{"compound": "cubic Ti2CoIn", "space_group": "F-43m", "method": "PBEsol+SOC", "remark": "another spin order may be lower", "M_tot [μB per formula unit]": 2.00}
{"compound": "Fe2Si", "space_group": "P-3m1", "method": "DFT-r2SCAN", "M_tot [μB per formula unit]": 0.00}
{"compound": "orthorhombic K2Cu2Te5", "space_group": "Cmcm", "method": "r2SCAN+rVV10", "M_tot [μB per formula unit]": 0.00}
{"compound": "monoclinic BiVO5", "space_group": "C2/c", "method": "r2SCAN+U", "M_tot [μB per formula unit]": 0.00}
{"compound": "monoclinic Rb2BiNpS4", "space_group": "P2/m", "method": "r2SCAN+rVV10", "M_tot [μB per formula unit]": 0.00}
{"compound": "trigonal TaReSe3Te", "space_group": "P3m1", "method": "DFT-PBE", "M_tot [μB per formula unit]": 0.00}
{"compound": "rhombohedral Ca2Pb6Sn11O30", "space_group": "R-3", "method": "r2SCAN+rVV10", "M_tot [μB per formula unit]": 0.00}
{"compound": "tetragonal CoCu5", "space_group": "P4/mmm", "method": "DFT-PBE", "remark": "another spin order may be lower", "M_tot [μB per formula unit]": 1.62}
{"compound": "monoclinic In3SnSi4O14", "space_group": "P2", "method": "DFT-r2SCAN", "M_tot [μB per formula unit]": 0.00}
{"compound": "monoclinic Pd7Al3", "space_group": "C2/m", "method": "DFT-r2SCAN", "M_tot [μB per formula unit]": 0.00}
{"compound": "LiY2AgTe4", "space_group": "P2/m", "method": "r2SCAN+rVV10", "M_tot [μB per formula unit]": 0.00}
{"compound": "hexagonal Hf2Fe3Co", "space_group": "P6_3/mmc", "method": "DFT-r2SCAN", "M_tot [μB per formula unit]": 7.3}
{"compound": "hexagonal MnPO3F", "space_group": "P6_3mc", "method": "r2SCAN+rVV10", "M_tot [μB per formula unit]": 0.00}
{"compound": "tetragonal TiFe2Al", "space_group": "P4/mmm", "method": "DFT-PBEsol", "remark": "other calculations of this phase find no net moment", "M_tot [μB per formula unit]": 0.53}
{"compound": "Ba4RuO5", "space_group": "Immm", "method": "SCAN", "remark": "the magnetic order is undecided", "M_tot [μB per formula unit]": 2.0}
{"compound": "cubic TiF3", "space_group": "Pm-3m", "method": "PW91", "M_tot [μB per formula unit]": 1.01}
{"compound": "rhombohedral RbAgLa2Se4", "space_group": "R3m", "method": "r2SCAN+rVV10", "M_tot [μB per formula unit]": 0.00}
{"compound": "triclinic Ga27As25N2", "space_group": "P1", "method": "DFT-HSE06", "M_tot [μB per formula unit]": 0.00}
{"compound": "rhombohedral Fe2Ni3S2", "space_group": "R-3m", "method": "DFT-PBEsol", "M_tot [μB per formula unit]": 7.38}
{"compound": "Ca6La2O9", "space_group": "P-31m", "method": "DFT-r2SCAN", "M_tot [μB per formula unit]": 0.00}
{"compound": "SrPtBe", "space_group": "P213", "method": "r2SCAN+rVV10", "M_tot [μB per formula unit]": 0.00}
{"compound": "tetragonal NiRh2O6", "space_group": "P4_2/mnm", "method": "r2SCAN+U", "M_tot [μB per formula unit]": 1.08}
{"compound": "HP-Bi2O3", "space_group": "P31c", "method": "r2SCAN+rVV10", "M_tot [μB per formula unit]": 0.00}
{"compound": "tetragonal CuCo3Al2", "space_group": "P4/mmm", "method": "DFT-r2SCAN", "remark": "doubtful: it relaxed to a cell whose proportions differ from the given one's by over 8%; another spin order may be lower", "M_tot [μB per formula unit]": 3.03}